## Mo1 O6 Sr2 W1 (No. 14)
r2SCAN+U results
Cv(50 K): 38 J/(mol K)
Cv(100 K): 97 J/(mol K)
Cv(200 K): 167 J/(mol K)
Cv(298 K): 201 J/(mol K)
Cv(600 K): 234 J/(mol K)
Cv(1000 K): 244 J/(mol K)

## Mg2CoTa2O8 (C2/c)
r2SCAN+U results
Cv(50 K): 30 J/(mol K)
Cv(100 K): 90 J/(mol K)
Cv(200 K): 187 J/(mol K)
Cv(298 K): 242 J/(mol K)
Cv(600 K): 298 J/(mol K)
Cv(1000 K): 315 J/(mol K)

## Na₂S₂O₆·2H₂O (No. 62)
r2SCAN meta-GGA results
Cv(50 K): 54 J/(mol K)
Cv(100 K): 122 J/(mol K)
Cv(200 K): 200 J/(mol K)
Cv(298 K): 245 J/(mol K)
Cv(600 K): 314 J/(mol K)
Cv(1000 K): 347 J/(mol K)

## Br4 Li2 V1 (No. 65)
r2SCAN+U results
Cv(50 K): 63.0 J/(mol K)
Cv(100 K): 121.1 J/(mol K)
Cv(200 K): 156.8 J/(mol K)
Cv(298 K): 165.9 J/(mol K)
Cv(600 K): 172.2 J/(mol K)
Cv(1000 K): 173.6 J/(mol K)

## Sr5As4 (Cmce)
r2SCAN+rVV10 results
Cv(50 K): 99.9 J/(mol K)
Cv(100 K): 175.5 J/(mol K)
Cv(200 K): 210.6 J/(mol K)
Cv(298 K): 217.8 J/(mol K)
Cv(600 K): 223.2 J/(mol K)
Cv(1000 K): 224.1 J/(mol K)

## NaCN₂H (No. 57)
r2SCAN meta-GGA results
Cv(50 K): 16.0 J/(mol K)
Cv(100 K): 42.0 J/(mol K)
Cv(200 K): 66.5 J/(mol K)
Cv(298 K): 78.5 J/(mol K)
Cv(600 K): 97.0 J/(mol K)
Cv(1000 K): 108.0 J/(mol K)

## Cd1 Na4 P2 (No. 166)
r2SCAN+rVV10 results
Cv(50 K): 56.7 J/(mol K)
Cv(100 K): 114.1 J/(mol K)
Cv(200 K): 153.3 J/(mol K)
Cv(298 K): 164.5 J/(mol K)
Cv(600 K): 172.2 J/(mol K)
Cv(1000 K): 173.6 J/(mol K)

## Ge6 Ir7 Sc4 (No. 229)
r2SCAN meta-GGA results
Cv(50 K): 114 J/(mol K)
Cv(100 K): 265 J/(mol K)
Cv(200 K): 371 J/(mol K)
Cv(298 K): 398 J/(mol K)
Cv(600 K): 418 J/(mol K)
Cv(1000 K): 422 J/(mol K)

## Cl7 Ga2 K1 (No. 33)
r2SCAN+rVV10 results
Cv(50 K): 103 J/(mol K)
Cv(100 K): 164 J/(mol K)
Cv(200 K): 213 J/(mol K)
Cv(298 K): 231 J/(mol K)
Cv(600 K): 244 J/(mol K)
Cv(1000 K): 248 J/(mol K)

## Au2 Lu1 (No. 139)
r2SCAN meta-GGA results
Cv(50 K): 44.4 J/(mol K)
Cv(100 K): 64.5 J/(mol K)
Cv(200 K): 72.0 J/(mol K)
Cv(298 K): 73.5 J/(mol K)
Cv(600 K): 74.4 J/(mol K)
Cv(1000 K): 74.7 J/(mol K)

## Bi2 Er1 I1 O4 (No. 123)
r2SCAN meta-GGA results
Cv(50 K): 56.0 J/(mol K)
Cv(100 K): 99.2 J/(mol K)
Cv(200 K): 148.8 J/(mol K)
Cv(298 K): 172.0 J/(mol K)
Cv(600 K): 191.2 J/(mol K)
Cv(1000 K): 196.8 J/(mol K)

## Ag2HgGeTe3Se (Cm)
r2SCAN+rVV10 results
Cv(50 K): 105.6 J/(mol K)
Cv(100 K): 159.2 J/(mol K)
Cv(200 K): 187.2 J/(mol K)
Cv(298 K): 193.6 J/(mol K)
Cv(600 K): 198.4 J/(mol K)
Cv(1000 K): 199.2 J/(mol K)

## Al1 Cu1 S1 Se1 (No. 24)
r2SCAN meta-GGA results
Cv(50 K): 25.6 J/(mol K)
Cv(100 K): 52.4 J/(mol K)
Cv(200 K): 79.2 J/(mol K)
Cv(298 K): 89.2 J/(mol K)
Cv(600 K): 96.8 J/(mol K)
Cv(1000 K): 98.8 J/(mol K)

## Br1 I1 K2 (No. 166)
r2SCAN+rVV10 results
Cv(50 K): 60.4 J/(mol K)
Cv(100 K): 86.4 J/(mol K)
Cv(200 K): 96.0 J/(mol K)
Cv(298 K): 98.0 J/(mol K)
Cv(600 K): 99.2 J/(mol K)
Cv(1000 K): 99.6 J/(mol K)

## Ga3AlP4 (I-42m)
r2SCAN meta-GGA results
Cv(50 K): 32.8 J/(mol K)
Cv(100 K): 80.8 J/(mol K)
Cv(200 K): 144.8 J/(mol K)
Cv(298 K): 171.2 J/(mol K)
Cv(600 K): 192.0 J/(mol K)
Cv(1000 K): 196.8 J/(mol K)

## Co1 Mn2 O4 Si1 (No. 8)
r2SCAN+U results
Cv(50 K): 29.6 J/(mol K)
Cv(100 K): 73.6 J/(mol K)
Cv(200 K): 125.6 J/(mol K)
Cv(298 K): 152.8 J/(mol K)
Cv(600 K): 183.2 J/(mol K)
Cv(1000 K): 192.8 J/(mol K)

## α-HgI2 (P42/nmc)
r2SCAN+rVV10 results
Cv(50 K): 52.2 J/(mol K)
Cv(100 K): 66.9 J/(mol K)
Cv(200 K): 72.6 J/(mol K)
Cv(298 K): 73.8 J/(mol K)
Cv(600 K): 74.7 J/(mol K)
Cv(1000 K): 74.7 J/(mol K)
measured: heat capacity 77.743 J/(mol K) (298.15 K, from polynomial fit to data)

## Cu1 F3 Rb1 (No. 140)
r2SCAN meta-GGA results
Cv(50 K): 30.5 J/(mol K)
Cv(100 K): 67.0 J/(mol K)
Cv(200 K): 99.5 J/(mol K)
Cv(298 K): 111.5 J/(mol K)
Cv(600 K): 121.0 J/(mol K)
Cv(1000 K): 123.5 J/(mol K)

## CuZr2S4 (Fd-3m)
r2SCAN meta-GGA results
Cv(50 K): 37.1 J/(mol K)
Cv(100 K): 90.3 J/(mol K)
Cv(200 K): 142.1 J/(mol K)
Cv(298 K): 158.2 J/(mol K)
Cv(600 K): 170.1 J/(mol K)
Cv(1000 K): 172.9 J/(mol K)

## Cu1 O8 Sc1 W2 (No. 2)
r2SCAN meta-GGA results
Cv(50 K): 43 J/(mol K)
Cv(100 K): 100 J/(mol K)
Cv(200 K): 180 J/(mol K)
Cv(298 K): 223 J/(mol K)
Cv(600 K): 274 J/(mol K)
Cv(1000 K): 289 J/(mol K)

## Ga1 O4 Sb1 (No. 65)
r2SCAN meta-GGA results
Cv(50 K): 10.2 J/(mol K)
Cv(100 K): 37.2 J/(mol K)
Cv(200 K): 81.6 J/(mol K)
Cv(298 K): 107.4 J/(mol K)
Cv(600 K): 136.2 J/(mol K)
Cv(1000 K): 144.6 J/(mol K)

## Np1 P4 S12 (No. 88)
r2SCAN meta-GGA results
Cv(50 K): 104 J/(mol K)
Cv(100 K): 199 J/(mol K)
Cv(200 K): 306 J/(mol K)
Cv(298 K): 355 J/(mol K)
Cv(600 K): 403 J/(mol K)
Cv(1000 K): 416 J/(mol K)

## Sr3ZnNiO6 (R-3c)
r2SCAN+U results
Cv(50 K): 35 J/(mol K)
Cv(100 K): 101 J/(mol K)
Cv(200 K): 185 J/(mol K)
Cv(298 K): 224 J/(mol K)
Cv(600 K): 260 J/(mol K)
Cv(1000 K): 268 J/(mol K)

## Ca5VO6 (C2/m)
r2SCAN+U results
Cv(50 K): 18 J/(mol K)
Cv(100 K): 91 J/(mol K)
Cv(200 K): 203 J/(mol K)
Cv(298 K): 248 J/(mol K)
Cv(600 K): 286 J/(mol K)
Cv(1000 K): 294 J/(mol K)

## Au1 Hf1 (No. 129)
r2SCAN meta-GGA results
Cv(50 K): 24.0 J/(mol K)
Cv(100 K): 40.4 J/(mol K)
Cv(200 K): 47.2 J/(mol K)
Cv(298 K): 48.6 J/(mol K)
Cv(600 K): 49.6 J/(mol K)
Cv(1000 K): 49.8 J/(mol K)

## Na6MnS4 (P63mc)
r2SCAN meta-GGA results
Cv(50 K): 73 J/(mol K)
Cv(100 K): 170 J/(mol K)
Cv(200 K): 239 J/(mol K)
Cv(298 K): 257 J/(mol K)
Cv(600 K): 270 J/(mol K)
Cv(1000 K): 273 J/(mol K)

## M-DyNbO₄
r2SCAN meta-GGA results
Cv(50 K): 18.0 J/(mol K)
Cv(100 K): 48.6 J/(mol K)
Cv(200 K): 90.6 J/(mol K)
Cv(298 K): 113.4 J/(mol K)
Cv(600 K): 138.0 J/(mol K)
Cv(1000 K): 145.2 J/(mol K)

## AgGa5Se8 (P-42m)
r2SCAN+rVV10 results
Cv(50 K): 122 J/(mol K)
Cv(100 K): 231 J/(mol K)
Cv(200 K): 309 J/(mol K)
Cv(298 K): 330 J/(mol K)
Cv(600 K): 344 J/(mol K)
Cv(1000 K): 347 J/(mol K)

## Au2 F8 Pd1 (No. 14)
r2SCAN meta-GGA results
Cv(50 K): 65 J/(mol K)
Cv(100 K): 126 J/(mol K)
Cv(200 K): 197 J/(mol K)
Cv(298 K): 230 J/(mol K)
Cv(600 K): 262 J/(mol K)
Cv(1000 K): 270 J/(mol K)

## CsCl-type TiTc
r2SCAN meta-GGA results
Cv(50 K): 7.6 J/(mol K)
Cv(100 K): 25.8 J/(mol K)
Cv(200 K): 41.4 J/(mol K)
Cv(298 K): 45.8 J/(mol K)
Cv(600 K): 48.8 J/(mol K)
Cv(1000 K): 49.4 J/(mol K)

## Ba1 Co2 O8 V2 (No. 142)
r2SCAN+U results
Cv(50 K): 39 J/(mol K)
Cv(100 K): 110 J/(mol K)
Cv(200 K): 200 J/(mol K)
Cv(298 K): 246 J/(mol K)
Cv(600 K): 298 J/(mol K)
Cv(1000 K): 313 J/(mol K)

## Ca1 Sc2 Te4 (No. 10)
r2SCAN+rVV10 results
Cv(50 K): 71.4 J/(mol K)
Cv(100 K): 128.1 J/(mol K)
Cv(200 K): 160.3 J/(mol K)
Cv(298 K): 168.0 J/(mol K)
Cv(600 K): 172.9 J/(mol K)
Cv(1000 K): 174.3 J/(mol K)